Within DFT-r2SCAN, DyRu2Si2 (I4/mmm) is found to have a mean Bader basin volume (Dy) of 15.8 Å³, a mean Bader basin volume (Ru) of 19.4 Å³ and a mean Bader basin volume (Si) of 13.9 Å³.
Within r2SCAN + SOC, conduction-band electrons in magnesium hydrogen selenite (P2_1/c) is found to have a Seebeck coefficient at 300 K (doping 1e+18 per cm³) of -585 μV/K, a Seebeck coefficient at 300 K (doping 1e+19 per cm³) of -388 μV/K, a Seebeck coefficient at 300 K (doping 1e+20 per cm³) of -199 μV/K and a Seebeck coefficient at 300 K (doping 1e+21 per cm³) of -63 μV/K.
trigonal SnS2(0001) with a monoclinic ZrTe3(001) overlayer was studied in r2SCAN+rVV10, where its shortest distance across equals 3.61 Å and its interface dipole equals -0.35 eV.
Within rSCAN, YAgZn (P-6m2) (remark: doubtful: it includes the strain energy of another functional's geometry) is found to have a formation energy of -0.36 eV per atom.
Sn2In2Ir3 (C2/m) was studied in DFT-r2SCAN, where its unscreened plasma energy of free electrons equals 4.07 eV, its least unscreened plasma energy over polarisations equals 2.70 eV, its lowest plasmon equals 14.19 eV, its plasmonic quality −ε1/ε2 at 633 nm equals 0.19, its sunlight absorbed by an opaque piece equals 42 % and its daylight through a 10 nm film equals 33 %.
Within PET-OMat-S (machine-learned potential), FePtF6 (R-3) (on the lattice of CuPtF6) is found to have a lowest optical phonon at the zone centre (negative if imaginary) of 132.3 cm⁻¹.
Within r2SCAN+U, MoAlO4 (Cmmm) is found to have a rms displacement along one axis at 298 K (Al) of 0.061 Å, a rms displacement along one axis at 298 K (Mo) of 0.056 Å and a rms displacement along one axis at 298 K (O) of 0.067 Å.
Within AFQMC on cohesion (against r2SCAN+rVV10), Li2MgBr4 (Cmmm) is found to have a correction by AFQMC to the cohesive energy of -0.01 eV per atom.
Within r2SCAN+rVV10 with HSE06 band edges, hexagonal MoSe2(0001) covered by cubic LaMg2(111) (remark: this method failed a lab check: a barrier's change between two metals on one substrate) is found to have an electron barrier of 0.45 eV and a hole barrier of 0.95 eV.
A nitrogen substitutional on arsenic in Ga2BaAs2 (P2_1/c) (Wyckoff position 4e (0.29, 0.11, 0.97), at the chemical potential limit most favorable to the defect) was studied in r2SCAN+rVV10 with HSE06 band edges (remark: further charges may be stable), where its formation energy with Fermi level in mid gap equals 1.50 eV.
Within DFT-r2SCAN, ordered In0.125Al0.875N (Cm) is found to have a strongest Raman line of 733 cm-1, a strongest Raman line percent of area of 20, a strongest Raman line efficiency of 55 ×10⁻⁹ per cm per sr, a total Raman efficiency of 280 ×10⁻⁹ per cm per sr and a mean electronic permittivity of 4.50.
C11H9CuN2O6P (P-1) was studied in r2SCAN+rVV10, where its bulk over shear modulus equals 2.88, its longitudinal sound speed equals 3.58 km/s, its transverse sound speed equals 1.74 km/s, its mean sound speed equals 1.96 km/s, its Debye temperature equals 274 K and its minimum lattice thermal conductivity equals 0.87 W/(m K).
BaSeS (Cccm) was studied in r2SCAN+rVV10, where its electron density of states mass equals 0.85 m_e, its effective density of conduction states at 300 K equals 2e+19 per cm³, its distance to the next conduction band equals 0.12 eV, its hole mass equals 0.75 m_e, its hole density of states mass equals 1.3 m_e and its effective density of valence states at 300 K equals 3.9e+19 per cm³.
Within DFT-HSE06, Al25Cu5TeS39 (P1) is found to have a calculated band gap of 2.40 eV.
Within DFT-r2SCAN, beta-rubidium silanide is found to have a mean electron effective mass of 0.71 electron masses.
UHg3Te2Cl6 (P2_1/c) was studied in r2SCAN+rVV10, where its sizes of spin moments (with spin-orbit coupling, U) equals 1.76 μB and its net spin moment (with spin-orbit coupling) equals 1.89 μB per formula unit.
CsIBr6 (R-3) was studied in DFT-r2SCAN (remark: doubtful: two programs disagree under PBEsol), where its refractive index at 193 nm equals 1.594 and its extinction coefficient at 193 nm equals 0.007.
Within r2SCAN+rVV10 shifted to the HSE06 gap, aluminium telluride (Cc) is found to have a calculated onset above band gap of 0.26 eV, an onset of direct absorption at 10 per μm of 3.15 eV, a direct absorption at 589 nm of 0.00 per μm and an efficiency of an ideal solar cell 0.5 μm thick by direct absorption of 14.1 %.
ordered RbBr0.5Cl2.5 (R-3m) was studied in r2SCAN+rVV10, where its volume equals 28.5 Å³ per atom.
Within r2SCAN+rVV10, MgSc2I6 (C2/m) is found to have an energy above hull of 1 meV/atom, a cohesive energy of 3.39 eV/atom, a density of 4.79 g/cm³ and a formation energy with spin-orbit coupling of -1.264 eV/atom.
Within r2SCAN+U, vanadyl difluoride (C2) is found to have a mean field temperature of 188 K and a Curie Weiss temperature of 52 K.
B4PAs2Sb (Pmm2) (under biaxial strain of +1% in the (100) plane, other dimensions fixed) was studied in GFN1-xTB (tight binding), where its energy relative to the unstrained cell equals 3.167 meV/atom and its mean in-plane stress, positive in tension equals 3.635 GPa.
Within DFT-HSE06, C6H6CuN5 (Pmmn) is found to have an electronic permittivity of 2.66, a refractive index of 1.63, a birefringence of 0.161, a reflectance below the gap of 0.058 and an electronic polarisability of 17.6 Å³ per formula unit.
WTeS on PtSeS was studied in r2SCAN+rVV10 with HSE06 band edges (remark: this method failed a lab check: barrier for holes), where its hole barrier from the lower sheet into the upper equals -0.675 eV.
Within DFT-HSE06, the C8H11NO7 (10-1) surface (P-1) (H2O termination above H2C2O, from the bulk band edges) is found to have a surface electron affinity of 3.17 eV.
Within DFT-r2SCAN, Hf5Co (Cmmm) (remark: doubtful: it includes the strain energy of another functional's geometry) is found to have a formation energy of 0.14 eV per atom.
Within DFT-HSE06, Zn2CdMgSe4 (I-42m) is found to have a lattice constant a of 5.850 Å, a lattice constant c of 11.84 Å, a density of 4.781 g/cm³, a mean distance to the nearest neighbour of 2.516 Å and a mean distance from Se to its 4 nearest neighbours of 2.545 Å.
tricesium phosphate (Pnma) was studied in DFT-r2SCAN, where its mean on site force constant (Cs) equals 42 N/m, its mean on site force constant (P) equals 942 N/m and its mean on site force constant (O) equals 275 N/m.
Within DFT-PBEsol, the RhYO3 (121) surface (Pnma) is found to have a surface ionization energy of 4.93 eV.
Within B3LYP, Cd3SbI3 (Pm) is found to have a calculated band gap of 1.91 eV.
Within DFT-HSE06, RbInSnBr6 (P312) is found to have a calculated band gap of 2.78 eV.
Zn2BaGe2 (P4/nmm) was studied in DFT-r2SCAN, where its plasma frequency equals 4.84 eV, its rms Fermi velocity equals 8.79 ×10⁵ m/s, its resistivity times mean free path equals 20.6 ×10⁻¹⁶ Ω m², its lowest plasma frequency equals 2.06 eV, its highest plasma frequency equals 5.75 eV and its resistivity times mean free path along best axis equals 15.3 ×10⁻¹⁶ Ω m².